First-principles data

Compound  Symmetry  Functional  Remark  Result
CrRh  Cmmm  r2SCAN+rVV10  -  conventional cell volume 100.3 Å³; number of atoms in the cell 8; volume per atom 12.53 Å³
sodium hexatitanate  C2/m  revPBE  -  cell volume (42 atoms) 536.3 Å³; volume per atom 12.77 Å³
Ge2SeS  Pmc21  r2SCAN+rVV10  -  unit cell volume 177.5 Å³; number of formula units Z 2
PbP  R-3m  r2SCAN+rVV10  -  unit-cell volume (hexagonal axes, 12 atoms) 345.9 Å³
Cs2Rb2TeSe  Imma  DFT-r2SCAN  -  volume of the unit cell 1230 Å³; number of formula units Z 4
SrMg3Zn12Te16  I-4m2  HSEsol  -  volume of the conventional unit cell 1920 Å³; number of formula units Z 2
BN  Fm-3m  MACE-MPA-0 (machine-learned potential)  -  cell volume V 42.46 Å³; number of formula units Z 4; volume per atom 5.308 Å³
Ti2NbGe2  P4/mbm  MACE-MPA-0 (machine-learned potential)  -  unit cell volume 161.5 Å³; number of atoms in the cell 10
LaRu2GeP  I4mm  DFT-r2SCAN  -  volume of the conventional unit cell (Z = 2) 179.3 Å³
UO3  Pm-3m  DFT-r2SCAN  -  volume of the conventional unit cell (4 atoms) 70.96 Å³
C32H36AsClNO4Rh  P1  r2SCAN+rVV10  -  cell volume 716.7 Å³; number of atoms in the cell 76; volume per atom 9.430 Å³
TiSiN2O  P21  DFT (LDA)  -  volume of the conventional unit cell (10 atoms) 138.5 Å³; volume per atom 13.85 Å³
Ni2Cu3Al2  C2/m  DFT-PBEsol  -  volume of the conventional unit cell 163.0 Å³; number of atoms in the cell 14
K4SeTe  R-3m  DFT (LDA)  -  cell volume V (hexagonal axes) 683.8 Å³; number of formula units Z 3
In6I5Cl  C2/m  r2SCAN+rVV10  -  conventional cell volume (Z = 2) 883.9 Å³
barium zirconate  P63/mmc  MACE-MPA-0 (machine-learned potential)  -  volume of the conventional unit cell 179.9 Å³; number of atoms in the cell 10
NaVSi2O6 pyroxene  -  optB88-vdW  -  unit cell volume 431.6 Å³; number of formula units Z 4
SrCaNb2B8  Immm  BEEF-vdW  -  volume of the conventional unit cell 260.9 Å³; number of atoms in the cell 24
VO2(ClO2)  Cc  r2SCAN+rVV10  -  unit cell volume 320.2 Å³; number of formula units Z 4
corundum-type indium sulfide  -  PET-OMat-S (machine-learned potential)  -  unit-cell volume (hexagonal axes) 687.8 Å³; number of formula units Z 6; volume per atom 22.93 Å³
KZrTe2  R-3m  r2SCAN+rVV10  -  volume of the conventional unit cell (hexagonal axes) 371.9 Å³; number of formula units Z 3; volume per atom 30.99 Å³
Co2IrSi6  I4/mmm  DFT-PBE  -  cell volume 246.4 Å³; number of formula units Z 2
La2Cu2Zn  Immm  DFT-PBEsol  -  unit cell volume (10 atoms) 209.5 Å³
tetragonal scheelite bismuth vanadate  -  r2SCAN+D3(BJ)-ATM  -  unit-cell volume 302.6 Å³; number of atoms in the cell 24
Rh4Co  C2/m  DFT-HSE06  doubtful  unit cell volume (10 atoms) 134.2 Å³
Ra2Ge  Pnma  DFT-r2SCAN  -  unit cell volume (Z = 4) 517.2 Å³; volume per atom 43.10 Å³
calcium hexaboride  Pm-3m  rVV10  -  cell volume V 71.02 Å³; number of formula units Z 1
Cs2MnS2  Ibam  r2SCAN+rVV10  -  volume of the conventional unit cell (Z = 4) 638.2 Å³
LiZnPSe4  I-4  rev-vdW-DF2  -  unit cell volume 347.0 Å³; number of formula units Z 2
C6H11Cl3O2  P21  r2SCAN+rVV10  -  unit cell volume (44 atoms) 440.0 Å³
KZr4O3  R-3m  DFT-r2SCAN  -  volume of the conventional unit cell (hexagonal axes) 391.7 Å³; number of atoms in the cell 24; volume per atom 16.32 Å³
AlB2-type beryllium diboride  -  DFT-PBE  -  unit cell volume (Z = 1) 21.36 Å³